Calculated properties

KErTe₂(0001) [R3̄m] contacted by TaN(101̄1) [P6̄m2] was studied in r²SCAN+rVV10 with HSE06 band edges (remark: this method failed a lab check: a barrier's change between two metals on one substrate; 4f levels left out), where its electron barrier equals 1.67 eV and its hole barrier equals -0.03 eV.

Within DFT (r2SCAN), a random alloy of Ru0.233Rh0.767Al (Pm-3m) is found to have a formation energy of -1.1 eV/atom.

Within MACE-MPA-0+D3(BJ) (machine-learned potential), Cd substituting for Al in AgAlSe2 (P42/m) (1 in 8) is found to have a substitution energy of 1.3 eV.

Within r²SCAN with HSE06 band edges, Ba on Ag's site in BaAg2PdF6 (C2/m) (in the growth that favours it most) (remark: further charges may be stable) is found to have a formation energy with Fermi level at valence band top (charge +1) of 0.39 eV and a formation energy with Fermi level at valence band top (charge 0) of 2.08 eV.

A Ca vacancy (V(Ca)) in titanite-type CaGe₂O₅ (C2/c) was studied in r²SCAN with HSE06 band edges, where its zero phonon line (electron capture at charge -1) equals 3.03 eV, its relaxation energy (electron capture at charge -1) equals 1.29 eV, its mean phonon energy (electron capture at charge -1) equals 60 meV, its lower bound on the Huang Rhys factor (electron capture at charge -1) equals 21.3, its classical barrier to nonradiative capture (electron capture at charge -1) equals 0.59 eV and its emission peak if radiative (electron capture at charge -1) equals 1.74 eV.

Within HSE06 + SOC, conduction-band electrons in RhAsTe (P2₁3) is found to have a highest power factor over relaxation time (with a coefficient of at least 100 microvolt per K, 300 K) of 23 ×10¹⁰ W/(m K² s).

the CrNb₃ (110) surface (Fm3̄m) (film 11.2 angstroms in thickness) was studied in r²SCAN+SOC, where its density of states within about 0.2 eV of the Fermi level equals 1.180 states/eV per atom.

AlCuHf (Imma) was studied in DFT (r2SCAN), where its width of hyperbolic range equals 0.00 eV and its mean interband ε2 from 800 to 2500 nm equals 41.

GaRh₂Si (P4/mmm) was studied in DFT (r2SCAN), where its volume equals 13 Å³/atom.

I-42d AgInS2(110) on I-42d CdSiAs2(110) was studied in r²SCAN+rVV10 with HSE06 band edges (remark: not checked against measurements), where its valence offset (film less substrate) equals -0.74 eV and its conduction offset (film less substrate) equals -0.74 eV.

SnF₂O₃S₂ (P3₁21) was studied in r²SCAN+D3(BJ), where its volume equals 15 Å³/atom.

Within DFT (r2SCAN), Sr₆N₃Cl₂F (P3̄m1) is found to have an electrons per atom (filled shells, N 2p) of 4.9, a band centre from the valence band top (filled shells, N 2p) of -0.33 eV, an electrons per atom (filled shells, Cl 3p) of 5.8, a band centre from the valence band top (filled shells, Cl 3p) of -4.87 eV, an electrons per atom (filled shells, F 2p) of 5.8 and a band centre from the valence band top (filled shells, F 2p) of -5.98 eV.